{"compound": "MnCmO₃", "space_group": "Pnma", "method": "r²SCAN+U", "mean electron mass [electron masses]": 1.30}
{"compound": "Zr₃TeI₇", "space_group": "P3m1", "method": "r²SCAN+rVV10", "mean electron mass [electron masses]": 4.10}
{"compound": "C₁₂H₈BrF₃N₂O₃", "space_group": "P1̄", "method": "r²SCAN+rVV10", "mean electron mass [electron masses]": 19.00}
{"compound": "C₁₂H₁₀Br₂Se₂", "space_group": "P2₁", "method": "r²SCAN+rVV10", "mean electron mass [electron masses]": 1.50}
{"compound": "InGaBr2", "space_group": "P21/m", "method": "r²SCAN+rVV10", "mean electron mass [electron masses]": 0.26}
{"compound": "Na2Tl3I3Br2", "space_group": "I4/mmm", "method": "r²SCAN+rVV10", "mean electron mass [electron masses]": 0.44}
{"compound": "LuSc2Ga2N5", "space_group": "R-3m", "method": "GGA-PBEsol", "mean electron mass [electron masses]": 0.40}
{"compound": "TiSOCl₆", "space_group": "P1̄", "system": "(001) biaxial strain, ε = -1%", "method": "r²SCAN+D3(BJ)", "remark": "doubtful", "mean electron mass [electron masses]": 3.00}
{"compound": "In₃AsSe₃", "space_group": "Pmn2₁", "method": "r²SCAN+rVV10", "mean electron mass [electron masses]": 0.12}
{"compound": "ZnPtC₄N₄", "space_group": "P4₂/mcm", "method": "r²SCAN", "mean electron mass [electron masses]": 5.10}
{"compound": "Sn4SO7", "space_group": "R3", "method": "r²SCAN", "mean electron mass [electron masses]": 0.13}
{"compound": "4H-GeC", "space_group": "P63mc", "system": "-4.5% uniaxial strain along [0001], other dimensions held", "method": "r²SCAN+D3(BJ)-ATM", "mean electron mass [electron masses]": 0.33}
{"compound": "SrAs₂S₆", "space_group": "P3̄1m", "method": "TM", "mean electron mass [electron masses]": 0.46}
{"compound": "AlAuS₂", "space_group": "Cmme", "method": "r²SCAN+rVV10", "mean electron mass [electron masses]": 0.41}
{"compound": "ThAg₂Na₂S₄", "space_group": "C2/m", "method": "r²SCAN", "mean electron mass [electron masses]": 0.39}
{"compound": "Sr2LaSbO6", "space_group": "C2/m", "method": "GGA-PBEsol", "mean electron mass [electron masses]": 0.58}